At the r2SCAN+D3(BJ) level, trigonal Ti2Pt3S4Se6 (P3m1) shows a unit cell volume (Z = 1) of 311.2 Å³. According to rVV10, monoclinic PtTa2Te5Se (Cm) has a unit cell volume (Z = 2) of 499.3 Å³.